Computed values

CaBr2F8 (#124) by diffusion Monte Carlo on cohesion (with LDA's fixed nodes) -> DMC cohesive energy 2.66 eV per atom
monoclinic silicon arsenide (#12) by diffusion Monte Carlo on cohesion (with LDA's fixed nodes) -> DMC cohesive energy 3.87 eV per atom